Simulation summary

According to DFT-r2SCAN, a (001)-oriented surface of Hf5Si4 (space group P4_12_12) (top layer Hf, then Si) has an E_vac − EF of 4.2 eV.

At the DFT-r2SCAN level, a (100)-oriented surface of Mn3Sn2 (space group Pnma) (top layer Sn, then MnSn) shows an E_vac − EF of 4.5 eV.

According to DFT (LDA), a (110)-oriented surface of ordered NbW0.5Mo0.5 (space group P4/mmm) (9.0 Å film) has an E_vac − EF of 4.8 eV.

At the DFT-r2SCAN level, a (001)-oriented surface of V2Ru (space group Cmcm) (10.5 Å film) shows an E_vac − EF of 4.7 eV.